{"formula": "trigonal ordered Mg0.5Zn0.5S0.5Se0.5", "sg": "P3m1", "xc": "DFT-LDA", "unit cell volume [Å³]": 352.9, "number of atoms in the cell": 16, "volume per atom [Å³]": 22.06}
{"formula": "trigonal CaInSiH", "sg": "P3m1", "xc": "optB88-vdW", "cell volume V (4 atoms) [Å³]": 79.69, "volume per atom [Å³]": 19.92}
{"formula": "cubic perovskite AgMgF3", "sg": "Pm-3m", "xc": "DFT (PBEsol)", "unit-cell volume (Z = 1) [Å³]": 60.18, "volume per atom [Å³]": 12.04}
{"formula": "Lu2O3", "sg": "R-3c", "xc": "DFT (r2SCAN)", "conventional cell volume (hexagonal axes, Z = 6) [Å³]": 407.7}
{"formula": "hexagonal WTiS2Se2", "sg": "P-6m2", "xc": "rev-vdW-DF2", "unit cell volume (Z = 1) [Å³]": 118.2}
{"formula": "B20 CoGe", "sg": "P213", "xc": "MACE-MPA-0 (machine-learned potential)", "unit-cell volume (8 atoms) [Å³]": 99.14}
{"formula": "trigonal LiSnAs", "sg": "P3m1", "xc": "rev-vdW-DF2", "volume of the conventional unit cell (3 atoms) [Å³]": 72.01}
{"formula": "h-boron nitride", "sg": "P6_3/mmc", "xc": "optB88-vdW", "unit-cell volume [Å³]": 36.04, "number of formula units Z": 2}